Ti2C (Pbcn) by DFT-r2SCAN → reflectance at 450 nm 42 %, reflectance at 550 nm 42 %, reflectance at 633 nm 45 %, reflectance at 650 nm 47 %
Er$_5$Pd$_2$In$_4$ (Pbam, #55) by DFT-r2SCAN (remark: metallic, and in good metals electrons carry most of the heat) → B/G ratio 1.92, speed of sound (longitudinal) 3.65 km/s, transverse acoustic velocity 2.02 km/s, average sound velocity 2.25 km/s, T$_D$ 234 K, κ$_{ph}$,min 0.52 W/(m K)
MgBe$_2$P$_2$ (P$\bar{3}$m1, #164), mobile electrons by r2SCAN+SOC → Seebeck coefficient α for a doping density of 1e+18/cm³ at 900 K -547 uV/K, Seebeck coefficient α for a doping density of 1e+19/cm³ at 900 K -358 uV/K, Seebeck coefficient α for a doping density of 1e+20/cm³ at 900 K -174 uV/K
CrAs (Pnma) by revTPSS (remark: in its own antiferromagnetic order) → magnetic moment per atom 0.00 μB per atom [measured: CrAs (zincblende, F-43m): saturation moment per atom 1.5 μB (film, 300 K, epitaxial on GaAs(001), field in plane, SQUID magnetometry)]